Computed values

## silver manganese fluoride (AgMnF3) (Fddd, No. 70)
r²SCAN+U results
formation energy per atom: -2.17 eV/atom

## tungsten rhenium selenide (WReSe4), atomically thin sheet
vdW-DF2 results
theoretical E_gap: 0.00 eV

## Hf2BCl2 (R-3m, No. 166), wavelength: 633, thickness: 10
r²SCAN+rVV10, from the optical spectrum results
plasma frequency ω_p of the free electrons: 4.01 eV

## Ag2MoO3(TeO3) (R3, No. 146)
r²SCAN results
V/N: 14.2 Å3/atom

## SiPCl (P1, No. 1), +1.6% uniaxial strain along [001]
PBE+D3(BJ) results
remark: doubtful: it relaxed to a cell whose proportions differ from the given one's by over 8%
harmonic average of the effective mass of holes over crystal directions: 0.361 m₀
strain energy: 1.583 meV per atom
longitudinal stress in uniaxial tension (+) or compression (−): 1.346 GPa

## yttrium zinc aluminum silicide (YZnAlSi) (Pmmm, No. 47)
r²SCAN results
net magnetic moment μ: 0.00 Bohr magnetons per atom

## W-Ir compound WIr (P4/mmm, No. 123)
r²SCAN results
net magnetic moment μ: 0.00 Bohr magnetons per atom

## manganese rhodium arsenide (Mn2Rh3As) (P-3m1, No. 164)
r²SCAN results
formation energy per atom: -0.47 eV/atom

## ThHg3 (P63/mmc)
linear response in PBEsol results
dimensionless e-ph coupling constant: 0.42

## ScYAlN3 (P3m1)
LDA results
wavenumber of the lowest-lying optical phonon at the Brillouin zone centre (negative if imaginary): 151.0 cm⁻¹

## potassium chloride (KCl), at 4 GPa
PBE0@PBE results
theoretical lowest direct band-gap energy E_dir: 7.923 eV
observed: KCl (rocksalt, Fm-3m) at ambient pressure: band gap 8.4 eV

## BaCaOsH6 (F-43m)
r²SCAN, for one domain at 0 K results
unsigned longitudinal piezoelectric modulus d in the c direction: 0.0 pC/N

## Ca2BC2 (I4/mmm, No. 139)
r²SCAN results
calculated density: 2.47 g/cc
atomisation energy per atom: 5.26 eV/atom
electronic density of states at the Fermi level N(E_F): 0.47 per eV per atom

## Cu2IO6 (P2/m, No. 10)
r²SCAN+rVV10 results
formation energy per atom: -0.46 eV/atom

## tetragonal spinel MgMn2O4
r²SCAN results
calculated density: 4.33 g/cc
E_hull (compound itself excluded from the hull): -9 meV per atom
atomisation energy per atom: 5.15 eV/atom

## calcium copper oxide (CaCu2O3) (Pmmn, No. 59)
rev-vdW-DF2 results
calculated density: 4.83 g/cc
E_hull (compound itself excluded from the hull): 58 meV per atom
electronic density of states at the Fermi level N(E_F): 0.27 per eV per atom